Simulation summary

Crystal	Space group	Theory	Remark	Result
tetragonal V₃Nb	P4/nmm	HISS+SOC	doubtful: it relaxed to a cell whose proportions differ from the given one's by over 8%	cell volume per atom 14 Å^3/atom
trigonal IrBaGeO₆	P312	mBEEF	not the ground state	DOS within ~0.2 eV of EF 0.323 states/eV per atom; spin polarization near the Fermi level 60.49 %; maximum local spin moment 1.383 μ_B
monoclinic MnSrCl₅	C2/c	r²SCAN+U+rVV10	-	valence-band separation Ev1 − Ev2 within the VBM spin channel 0.00 eV
cubic ordered Mg₀.₁₂₅Zn₀.₈₇₅Se	F4̄3m	r²SCAN	-	average longitudinal optical (LO) phonon energy 32 meV